Simulation summary

We ran r2SCAN with HSE06 band edges on an oxygen vacancy defect (VO) in BaMoO6Se (P2_1/c) (Wyckoff 4e, fractional coordinates (0.11, 0.61, 0.0), defect formation energy minimized over allowed chemical potentials) (remark: further charges may be stable; From another starting structure this defect rearranged the whole cell, so a lower form exists, its energies are upper limits, and its levels may be wrong) and found that its formation energy with Fermi level at valence band top (charge +2) is -2.98 eV, its formation energy with Fermi level at valence band top (charge +1) is -1.13 eV and its formation energy with Fermi level at valence band top (charge 0) is 1.32 eV.